| Formula | Symmetry | Case | Theory | Remark | Result |
|---|---|---|---|---|---|
| Ni4ZnN | C2/c | - | r2SCAN | - | N quadrupolar coupling constant CQ (absolute value) 0.490 MHz; highest zero-field quadrupole resonance frequency of the N nuclei 0.489 MHz |
| W7Mo5 | C2/m | - | r2SCAN | metallic, and in good metals electrons carry most of the heat | Pugh's ratio B/G 2.05; longitudinal elastic wave velocity (vl) 5.66 km s⁻¹; vt 3.07 km s⁻¹; average sound velocity 3.43 km s⁻¹; ΘD 407 K; κ_min 1.0 W/m-K |
| Sr6Sc2Al4O15 | C2 | nitrogen dopant on an oxygen site, Wyckoff position 4c at (0.24, 0.3, 0.23), growth conditions giving the defect its lowest formation energy | r2SCAN with HSE06 band edges | - | formation energy E_f of the defect with charge 0 for a Fermi level at the top of the valence band 2.11 eV; formation energy E_f of the defect with charge -1 for a Fermi level at the top of the valence band 4.53 eV |
| HfZr3N2 | P-3m1 | - | r2SCAN | - | magnetic moment 0.13 Bohr magnetons per atom |
| α-WB | I41/amd | - | r2SCAN | - | adhesion energy per unit area on MgO(001) from r2SCAN DFT 1.33 J/m^2 |
| La2CuN2F2 | I4/mmm | at 600 kelvin | r2SCAN | - | 3rd-order/2nd-order force ratio in percent for thermal displacements with classical statistics 26; percent of heat-carrying phonon scattering due to four-phonon processes 15; coherence contribution to lattice thermal conductivity in percent 15 |
| BaSrCeZrO6 | P-1 | - | r2SCAN | - | magnetic moment 0.00 Bohr magnetons per atom |
| CoAlRuCu | I4/mmm | - | optB86b-vdW | doubtful: it includes the strain energy of another functional's geometry | E_form -0.14 eV/atom |